DFT results

When RbCuO (space group Cmcm) is calculated with r2SCAN, the density is 3.89 g/cm³ and the cohesion energy is 3.55 eV per atom. When NiPd2Hg (space group P4/mmm) is calculated with r2SCAN, the density is 12.87 g/cm³, the cohesion energy is 3.40 eV per atom and the DOS at the Fermi level is 0.672 per eV per atom. We ran r2SCAN on ScPtSn (space group P-62m) and found that its density is 10.17 g/cm³, its cohesion energy is 5.39 eV per atom and its DOS at the Fermi level is 0.32 per eV per atom. When tetragonal BaTiO3 (space group P4mm) is calculated with r2SCAN, the density is 5.97 g/cm³, the signed distance to the hull of all other phases (positive above) is -39 meV atom⁻¹ and the cohesion energy is 6.46 eV per atom. Experimentally, BaTiO3 (P4mm) has a density of 5.9 g/cm³. When B31 NiSi is calculated with r2SCAN+rVV10, the density is 6.10 g/cm³, the signed distance to the hull of all other phases (positive above) is -28 meV atom⁻¹, the cohesion energy is 5.35 eV per atom and the DOS at the Fermi level is 0.25 per eV per atom. In the lab, it shows a density of 5.927 g/cm³ (X-ray). We ran r2SCAN on Na2Be2O3 (space group P21/c) and found that its density is 2.98 g/cm³, its signed distance to the hull of all other phases (positive above) is 16 meV atom⁻¹ and its cohesion energy is 4.93 eV per atom. We ran r2SCAN on Y2GaSn3 (space group Amm2) and found that its density is 6.59 g/cm³, its signed distance to the hull of all other phases (positive above) is 77 meV atom⁻¹, its cohesion energy is 4.07 eV per atom and its DOS at the Fermi level is 0.55 per eV per atom. When Dy5Pd2Sb (space group I4/mcm) is calculated with r2SCAN, the density is 9.43 g/cm³, the signed distance to the hull of all other phases (positive above) is 4 meV atom⁻¹ and the DOS at the Fermi level is 0.64 per eV per atom.